Simulation summary

crystal	symmetry	system	functional	remark	result
ordered Li2Se0.8S0.2	R-3m	-	r²SCAN	-	CBM effective mass 0.38 m0
cubic YOF	F-43m	at 600 K	r²SCAN	-	frequency at 50% cumulative lattice thermal conductivity 111 1/cm; frequency at 90% cumulative lattice thermal conductivity 322 1/cm
Sc6Rh2O	P2_1/c	-	r²SCAN	-	average net Bader charge per Sc atom 1.34 e; average net Bader charge per Rh atom -3.24 e; average net Bader charge per O atom -1.55 e
Sr3Pd7Al2	R-3m	-	r²SCAN	-	unscreened plasma energy of the conduction electrons 3.53 eV; smallest eigenvalue of the unscreened plasma frequency tensor 2.95 eV; energy of the lowest plasmon mode 7.69 eV; quasi-static Q_LSPR (−ε1/ε2) at 633 nm 0.31; opaque-surface solar absorptance α_sol 39 %; visible light transmission (VLT) through a 10 nm film 30 %
RbFeCl3·2H2O	Pcca	-	r2SCAN+U	-	O–H nearest-neighbor distance 0.98 angstrom; Fe–O nearest-neighbor distance 2.11 angstrom; H–Cl nearest-neighbor distance 2.17 angstrom; Fe–Cl nearest-neighbor distance 2.50 angstrom; Rb–Cl nearest-neighbor distance 3.38 angstrom
Zr2Ni/GaN (0001) metal-semiconductor junction	-	-	r²SCAN	-	interfacial energy σ -1.93 J/m²
InF3	R-3c	interstitial Li, in the growth that favours it most	r2SCAN with HSE06 band edges	further charges may be stable	E_form (EF at midgap) -2.09 eV
NiAl(110) on Al-ended Ti2AlC(0001) (211 MAX structure)	-	-	r2SCAN+rVV10	-	interface separation energy 2.85 J/m²; adhesion energy Wad (capped at twice the metal's surface energy) 2.85 J/m²; angle of contact 65 deg; interfacial distance 2.08 angstrom
AlVO4	Cmcm	-	PBEsol+DMFT	-	long-time d-shell moment in the paramagnet (maximum over sites) 0.052 μB; max. instantaneous d moment 1.475 μB
CuHgZn	Imma	-	r2SCAN+rVV10	-	transport spin polarization (negative if minority spins dominate) 0.00 %; vF (rms) 11.61 10⁵ m/s; lowest plasma frequency ωp along any direction 6.88 eV; product of bulk resistivity and electron mean free path 12.1 10⁻¹⁶ Ω m²; resistivity × electron MFP, best axis 11.4 10⁻¹⁶ Ω m²; resistivity times electron mean free path along the axis where the product is largest 13.0 10⁻¹⁶ Ω m²
ZnTe	-	migration of the P interstitial, singly negative	RPA+ on r2SCAN's orbitals	The final single points moved r2SCAN's barrier by -0.15 eV, so it depends on the k-points, or on which electronic state a run finds; this method missed its lab check	Em (at least along [1 0 -1]) 0.52 eV
Dy2O3	Ia-3	(110) facet, Dy-terminated, with Dy2O6, Dy, DyO2, O, 2 Dy, O, DyO2 and Dy3O6 beneath, from the bulk band edges	HSE	4f levels left out	conduction band minimum below the vacuum level 0.30 eV